DFT results

| crystal | space group | system | method | remark | result |
|---|---|---|---|---|---|
| Na6PdF12 (sodium palladium fluoride) | P-1 | - | r²SCAN shifted to the HSE06 gap | - | RI (long-wavelength limit) 1.70; electronic part of the relative permittivity (ε_el) 2.88; n at 589 nm 2.31; optical anisotropy Δn in the long-wavelength limit 0.512; 589 nm birefringence 1.786; photon energy hν at the 1 per micron onset of direct absorption 2.17 eV |
| Mg5ZnTe6 (magnesium zinc telluride) | P-31m | - | PBEsol+D3(BJ) | - | lowest Γ-point phonon frequency excluding acoustic modes (imaginary reported as negative) 51.05 cm⁻¹ |
| a-SiO2/largely crystalline HfO2 with a mixed DyO_x–CaO_x layer (75% Dy, 25% Ca) | - | - | r²SCAN with HSE06's opening | a learned potential made the glass; 4f levels left out | calculated slab E_g 4.920 eV |
| PtMoO5 | P21/c | - | r²SCAN+rVV10 | - | D_calc 7.79 g/cc; energy above the convex hull of competing phases 41 meV atom⁻¹; atomization energy per atom 5.21 eV atom⁻¹ |
| Ba-In-Sn compound Ba2InSn6 | P-3m1 | - | DFT (r2SCAN) | - | bulk elastic modulus 39 GPa |
| TiIrSi (titanium iridium silicide) | Pnma | +1% [001] uniaxial strain | DFT (r2SCAN) | - | DOS within ~0.4 eV of E_F 0.615 states/eV per atom; E_strained − E_unstrained 1.308 meV atom⁻¹; uniaxial stress (tension positive) 2.971 GPa |
| Mn6Si2B | P-62m | - | DFT (r2SCAN) | - | elastic tensor component C11 266 GPa; elastic tensor component C12 47.2 GPa; elastic tensor component C13 94.2 GPa; elastic tensor component C33 199 GPa; elastic tensor component C44 136 GPa |
| BaHfRuO6 | P312 | - | DFT (r2SCAN) | - | mean Bader charge on barium atoms 1.71 e; mean Bader charge on hafnium atoms 2.68 e; mean Bader charge on ruthenium atoms 2.26 e; mean Bader charge on oxygen atoms -1.11 e |
| silver (111)/sodium sulfide (111) interface | - | - | r²SCAN+rVV10 with HSE06 band edges | this method failed a lab check: a barrier's change between two metals on one substrate | Schottky barrier to the conduction band 1.51 eV; Schottky barrier to the valence band 2.08 eV |
| Pd-Cu-Zn compound PdCu3Zn4 | P4/mmm | - | DFT (r2SCAN) | - | palladium 4d occupation number per atom 9.6; occupied Pd 4d band center relative to the Fermi level -3.49 eV; copper 3d occupation number per atom 9.8; occupied Cu 3d band center relative to the Fermi level -3.32 eV; zinc 3d occupation number per atom 10; occupied Zn 3d band center relative to the Fermi level -7.65 eV |
| ZnIn2Te3Se | P1 | Te vacancy (V_Te), site 1a: 0.64 0.14 0.26 | DD-RSH-CAM | - | trap level E_t − E_v (2+/0) 0.42 eV; trap depth E_c − E_t (2+/0) 1.47 eV; trap level E_t − E_v (0/2−) 1.71 eV; trap depth E_c − E_t (0/2−) 0.19 eV |
| Ca4SbBr5 | C2/m | - | DFT-PBEsol | - | hole effective mass (harmonic mean over directions) 0.494 m_e; G_Hill 10.69 GPa; polycrystalline Young's modulus (Hill) 26.84 GPa; Voigt-Reuss-Hill Poisson ratio ν_VRH 0.255; longitudinal sound velocity v_l (polycrystalline) 3.054 km s⁻¹ |
| Eu2TeI2 | R-3m | - | r²SCAN+rVV10 | - | E_exfol 11.4 meV/Å²; E_exf 42 meV atom⁻¹; monolayer ionization potential 4.25 eV |
| As2Se2S | C2/m | substitutional N on the Se site (N_Se), lattice site 4i, frac. coords [0.27, 0, 0.33] | r²SCAN+rVV10 with HSE06 band edges | further charges may be stable | trap level E_t − E_v (1+/1−) 0.10 eV; trap depth E_c − E_t (1+/1−) 1.01 eV |
| Ca3In2As4 | Pnnm | - | r²SCAN+SOC | The undoped crystal's own electrons and holes change the coefficient by 10 μV/K or more up to 10¹⁸ per cm³ at 900 K, and the second set's often at heavier doping and lower temperature too. Those values hang on the gap, and on giving electrons and holes the same relaxation time. r2SCAN usually makes a gap too narrow. HSE06 gives these bands a gap of 0.82 eV | intrinsic thermopower at 300 K -416 μV K⁻¹; intrinsic thermopower at 600 K -228 μV K⁻¹; intrinsic thermopower at 900 K -155 μV K⁻¹ |
| RaCa2As2 (radium calcium arsenide) | P-3m1 | - | r²SCAN+rVV10 | - | m_n* parallel to the (001) plane 0.53 m_e; conduction-band effective mass along c 0.82 m_e |
| tetragonal Pt3Al | P4/mbm | substitutional Si on the Pt site (Si_Pt) (site 3 of 3), 1-in-24 replacement | HSE12s | - | DOS within ~0.4 eV of E_F 0.327 states/eV per atom |
| Ca8P5Cl | I-4 | - | DFT (r2SCAN) | - | distance to the convex hull 0.0 meV atom⁻¹; atomization energy per atom 4.01 eV atom⁻¹; D_calc 2.54 g/cc |
| C9H10HoN3O9 | P-1 | - | r²SCAN+rVV10 | - | elastic tensor component C44 14.9 GPa; elastic tensor component C55 15.7 GPa; elastic tensor component C66 19.9 GPa; elastic tensor component C14 5.1 GPa; elastic tensor component C15 -7.4 GPa; elastic tensor component C16 15.1 GPa |
| TaCoB (tantalum cobalt boride) | Pnma | (102) face | DFT (r2SCAN) | - | surface energy γ 3.33 J/m^2 |
| LaCoPdGe2 (lanthanum cobalt palladium germanide) | I-4m2 | - | DFT (r2SCAN) | - | N_5d(E_F) of La in states/(eV·La atom) 0.54; N_4f(E_F) of La in states/(eV·La atom) 0.065; N_3d(E_F) of Co in states/(eV·Co atom) 0.52; N_4d(E_F) of Pd in states/(eV·Pd atom) 0.18; N_4s(E_F) of Ge in states/(eV·Ge atom) 0.031; N_4p(E_F) of Ge in states/(eV·Ge atom) 0.23 |
| ordered K0.5Na0.5MgSb | P4mm | - | r²SCAN+rVV10 | - | distance to the convex hull 14 meV atom⁻¹; atomization energy per atom 2.56 eV atom⁻¹; D_calc 3.33 g/cc; formation enthalpy with spin-orbit coupling -0.679 eV atom⁻¹ |
| Fe-Be compound FeBe12 | I4/mmm | - | DFT (r2SCAN) | - | avg. Bader vol. (Fe) 13.5 Å³; avg. Bader vol. (Be) 3.5 Å³ |
| Co-Pt compound CoPt7 | Fm-3m | - | DFT (r2SCAN) | - | phonon free energy at 50 K 23 meV atom⁻¹; phonon free energy at 100 K 17 meV atom⁻¹; phonon free energy at 200 K -7 meV atom⁻¹; phonon free energy at 298 K -42 meV atom⁻¹; phonon free energy at 600 K -196 meV atom⁻¹; phonon free energy at 1000 K -459 meV atom⁻¹ |